| compound | symmetry | system | functional | result | experiment |
|---|---|---|---|---|---|
| barium metaantimonate | P-31m, trigonal | - | r²SCAN | ρ 5.56 g/cm^3; energy above the convex hull of competing phases -155 meV/atom; atomisation energy per atom 4.76 eV per atom | - |
| KCrF6 | R-3 | - | r²SCAN | ρ 3.10 g/cm^3; energy above the convex hull of competing phases -59 meV/atom; atomisation energy per atom 3.90 eV per atom | - |
| K3B6O10Br | R3m, rhombohedral | - | r²SCAN | ρ 2.68 g/cm^3; energy above the convex hull of competing phases -12 meV/atom; atomisation energy per atom 6.01 eV per atom | - |
| TeO2 | Ama2 | - | r²SCAN+rVV10 | ρ 5.83 g/cm^3; energy above the convex hull of competing phases 44 meV/atom; atomisation energy per atom 3.81 eV per atom | TeO2 (P41212): cohesive energy 241.8 kcal/mol; TeO2 (paratellurite, P43212): density 6.018 g/cm³ (X-ray) |
| Fe2V2O5F3 | Amm2, orthorhombic | - | r²SCAN+U | ρ 4.56 g/cm^3; energy above the convex hull of competing phases 56 meV/atom | - |
| Mn2SiO6 | P42/mnm | - | r²SCAN | ρ 4.96 g/cm^3; energy above the convex hull of competing phases 56 meV/atom; atomisation energy per atom 5.42 eV per atom | - |
| PaAs2 | P4/nmm | - | r²SCAN | ρ 9.65 g/cm^3; energy above the convex hull of competing phases -143 meV/atom; atomisation energy per atom 5.10 eV per atom; DOS at the Fermi level 0.61 per eV per atom | - |
| Bi4Th3O8S4 | I4/mmm, tetragonal | - | r²SCAN+rVV10 | ρ 8.52 g/cm^3; energy above the convex hull of competing phases 13 meV/atom; atomisation energy per atom 5.80 eV per atom | - |
| LiLaAs2 | P21/m | - | r²SCAN | ρ 5.53 g/cm^3; energy above the convex hull of competing phases -10 meV/atom; atomisation energy per atom 4.03 eV per atom; DOS at the Fermi level 0.08 per eV per atom | - |
| cerous phosphate | P21/m, monoclinic | - | r²SCAN+U | ρ 4.99 g/cm^3; energy above the convex hull of competing phases 84 meV/atom | CePO4 (monazite, P21/c): density 5.31 g/cm³ (natural mineral, mixed rare earths) |
| cesium lanthanum sulfide (Cs2LaS2) | R-3m, rhombohedral | - | r²SCAN+rVV10 | ρ 3.70 g/cm^3; energy above the convex hull of competing phases 34 meV/atom; atomisation energy per atom 4.11 eV per atom; DOS at the Fermi level 0.49 per eV per atom | - |
| MnCrF4 | I41md | - | r²SCAN | ρ 3.83 g/cm^3; energy above the convex hull of competing phases 68 meV/atom; atomisation energy per atom 4.46 eV per atom | - |
| tungsten(IV) selenide | P-6m2, hexagonal | - | r²SCAN+rVV10 | ρ 8.39 g/cm^3; energy above the convex hull of competing phases 27 meV/atom; atomisation energy per atom 5.19 eV per atom | WSe2 (P63/mmc): cohesive energy 5.13 eV per atom (heats of formation); WSe2 (hexagonal, P63/mmc): density 9 g/cm³ |
| NbP5O15 | C2, monoclinic | - | r²SCAN | ρ 2.78 g/cm^3; energy above the convex hull of competing phases 48 meV/atom; atomisation energy per atom 5.41 eV per atom | - |
| thallium samarium indium selenide (Tl8Sm7InSe16) | C2/m, monoclinic | - | r²SCAN+rVV10 | ρ 7.17 g/cm^3; energy above the convex hull of competing phases 16 meV/atom | - |
| Ca-Pt-Be compound CaPt4Be4 | P42/n, tetragonal | - | r²SCAN | ρ 10.95 g/cm^3; atomisation energy per atom 5.18 eV per atom; DOS at the Fermi level 0.33 per eV per atom | - |
| Na2FeO3 | P-1 | - | r²SCAN+U | ρ 3.84 g/cm^3; energy above the convex hull of competing phases -4 meV/atom | - |
| Li-Pt-Al compound LiPt2Al | I4/mmm, tetragonal | - | r²SCAN | ρ 13.20 g/cm^3; atomisation energy per atom 5.15 eV per atom; DOS at the Fermi level 0.17 per eV per atom | - |
| copper cadmium nickel oxide (Cu2Cd3Ni2O8) | C2/m, monoclinic | - | r²SCAN | ρ 6.87 g/cm^3; energy above the convex hull of competing phases 100 meV/atom; atomisation energy per atom 3.84 eV per atom | - |
| Hf-Au-Ga compound HfAuGa | P-6m2, hexagonal | - | PBE | ρ 13.52 g/cm^3; energy above the convex hull of competing phases -2 meV/atom; atomisation energy per atom 4.54 eV per atom; DOS at the Fermi level 0.52 per eV per atom | - |
| V2CP MAX phase | P63/mmc, hexagonal | no spin | r²SCAN | ρ 5.46 g/cm^3; atomisation energy per atom 5.87 eV per atom; DOS at the Fermi level 0.41 per eV per atom | V2CP (P63/mmc): density 5.38 g/cm³ |
| Ni-Pt-Al compound NiPtAl3 | P21/m, monoclinic | - | r²SCAN | ρ 7.51 g/cm^3; atomisation energy per atom 5.06 eV per atom; DOS at the Fermi level 0.197 per eV per atom | - |
| HfPdAl | Pnma | - | r²SCAN | ρ 9.96 g/cm^3; energy above the convex hull of competing phases 50 meV/atom; atomisation energy per atom 5.40 eV per atom; DOS at the Fermi level 0.56 per eV per atom | - |
| TaOCl3 | P42/mnm, tetragonal | - | r²SCAN+rVV10 | ρ 4.46 g/cm^3; energy above the convex hull of competing phases -15 meV/atom; atomisation energy per atom 5.11 eV per atom | - |
| BaTeS3 | Pnma, orthorhombic | - | PBE | ρ 4.11 g/cm^3; energy above the convex hull of competing phases -37 meV/atom; atomisation energy per atom 3.61 eV per atom | - |
| yttrium aluminum iodide (YAlI) | P-3m1, trigonal | - | r²SCAN+rVV10 | ρ 4.50 g/cm^3; atomisation energy per atom 4.22 eV per atom; DOS at the Fermi level 0.35 per eV per atom | - |
| cesium iron palladium fluoride (CsFePdF6) | Imma, orthorhombic | - | r²SCAN+U | ρ 4.49 g/cm^3; energy above the convex hull of competing phases -5 meV/atom | CsFePdF6 (cubic, Fd-3m): density 4.51 g/cm³ (X-ray) |
| lithium platinum hydride (Li2PtH3) | Immm, orthorhombic | - | r²SCAN | ρ 6.39 g/cm^3; energy above the convex hull of competing phases 20 meV/atom; atomisation energy per atom 3.13 eV per atom; DOS at the Fermi level 0.08 per eV per atom | - |
| copper beryllium fluoride (Cu2BeF6) | Pnma, orthorhombic | - | r²SCAN+rVV10 | ρ 4.20 g/cm^3; atomisation energy per atom 4.30 eV per atom | - |
| Zn3(SO4)2(TeO3) | P1 | - | r²SCAN | ρ 4.23 g/cm^3; energy above the convex hull of competing phases 50 meV/atom; atomisation energy per atom 4.03 eV per atom | - |
| antimony sulphoiodide | R-3m, rhombohedral | - | rev-vdW-DF2 | ρ 5.03 g/cm^3; energy above the convex hull of competing phases 65 meV/atom | SbSI (phase not stated): density 5250 kg/m³, or 5.25 g/cm³ (273 K) |
| lithium magnesium niobium oxide (LiMgNb3O9) | Cc, monoclinic | - | r²SCAN | ρ 4.64 g/cm^3; atomisation energy per atom 6.31 eV per atom | - |